Compound; Symmetry; Theory; Weight gain in the first step of copper uptake [%]
zirconium nickel silicide (Zr2Ni2Si3); Cmcm; r²SCAN; 12.4